FeRu6P4 (iron ruthenium phosphide) (space group P-6m2, hexagonal) by DFT-r2SCAN -> ωp 2.68 eV, Fermi-surface rms average of vF 3.20 ×10⁵ m/s, bulk resistivity × electron mean free path 22.9 ×10⁻¹⁶ Ω m², minimum plasma energy ħω_p 1.84 eV, maximum Drude plasma frequency 3.84 eV, ρλ product along the best axis 11.2 ×10⁻¹⁶ Ω m²
Zr3MnFe8 (space group R3m) by DFT-r2SCAN -> ωp 2.69 eV, Fermi-surface rms average of vF 3.10 ×10⁵ m/s, bulk resistivity × electron mean free path 23.3 ×10⁻¹⁶ Ω m², minimum plasma energy ħω_p 2.59 eV, maximum Drude plasma frequency 2.73 eV, ρλ product along the best axis 22.6 ×10⁻¹⁶ Ω m²
Se8 Si1 Ta4 (space group F-43m, cubic) by DFT-r2SCAN -> ωp 1.47 eV, Fermi-surface rms average of vF 1.77 ×10⁵ m/s, bulk resistivity × electron mean free path 43.4 ×10⁻¹⁶ Ω m²
intermetallic Sr5Ga2Sn (space group I4/mcm, tetragonal) by DFT-r2SCAN -> ωp 1.68 eV, Fermi-surface rms average of vF 2.68 ×10⁵ m/s, bulk resistivity × electron mean free path 54.8 ×10⁻¹⁶ Ω m², minimum plasma energy ħω_p 0.95 eV, maximum Drude plasma frequency 1.94 eV, ρλ product along the best axis 42.9 ×10⁻¹⁶ Ω m²
C16H22Fe3N2O20P4 (space group P-1, triclinic) by r2SCAN+rVV10 -> ωp 0.13 eV, Fermi-surface rms average of vF 0.20 ×10⁵ m/s, bulk resistivity × electron mean free path 635 ×10⁻¹⁶ Ω m², minimum plasma energy ħω_p 0.08 eV, maximum Drude plasma frequency 0.20 eV, ρλ product along the best axis 301 ×10⁻¹⁶ Ω m²
Cr2IrB2 (chromium iridium boride) (space group Immm, orthorhombic) by DFT-r2SCAN -> ωp 3.73 eV, Fermi-surface rms average of vF 3.48 ×10⁵ m/s, bulk resistivity × electron mean free path 13.9 ×10⁻¹⁶ Ω m², minimum plasma energy ħω_p 2.62 eV, maximum Drude plasma frequency 4.80 eV, ρλ product along the best axis 9.90 ×10⁻¹⁶ Ω m²
intermetallic Hf2Sn (space group Pnma, orthorhombic) by DFT-r2SCAN -> ωp 2.20 eV, Fermi-surface rms average of vF 2.52 ×10⁵ m/s, bulk resistivity × electron mean free path 27.7 ×10⁻¹⁶ Ω m², minimum plasma energy ħω_p 1.87 eV, maximum Drude plasma frequency 2.52 eV, ρλ product along the best axis 22.1 ×10⁻¹⁶ Ω m²
intermetallic La2Zn6In (space group P-3m1, trigonal) by DFT-r2SCAN -> ωp 4.11 eV, Fermi-surface rms average of vF 4.95 ×10⁵ m/s, bulk resistivity × electron mean free path 15.8 ×10⁻¹⁶ Ω m², minimum plasma energy ħω_p 3.87 eV, maximum Drude plasma frequency 4.55 eV, ρλ product along the best axis 12.4 ×10⁻¹⁶ Ω m²
intermetallic MgTaIr2 (space group Pmmm, orthorhombic) by DFT-r2SCAN -> ωp 5.58 eV, Fermi-surface rms average of vF 6.26 ×10⁵ m/s, bulk resistivity × electron mean free path 11.1 ×10⁻¹⁶ Ω m², minimum plasma energy ħω_p 2.48 eV, maximum Drude plasma frequency 7.33 eV, ρλ product along the best axis 7.15 ×10⁻¹⁶ Ω m²
intermetallic ScHfNiPt (space group F-43m, cubic) by DFT-r2SCAN -> ωp 5.47 eV, Fermi-surface rms average of vF 5.06 ×10⁵ m/s, bulk resistivity × electron mean free path 8.63 ×10⁻¹⁶ Ω m²
intermetallic Ca3Ag2Sn (space group P-3m1, trigonal) by DFT-r2SCAN -> ωp 3.19 eV, Fermi-surface rms average of vF 5.86 ×10⁵ m/s, bulk resistivity × electron mean free path 31.0 ×10⁻¹⁶ Ω m²
Ru6CuP4 (ruthenium copper phosphide) (space group P-6m2, hexagonal) by DFT-r2SCAN -> ωp 2.81 eV, Fermi-surface rms average of vF 3.37 ×10⁵ m/s, bulk resistivity × electron mean free path 22.4 ×10⁻¹⁶ Ω m², minimum plasma energy ħω_p 2.22 eV, maximum Drude plasma frequency 3.73 eV, ρλ product along the best axis 12.4 ×10⁻¹⁶ Ω m²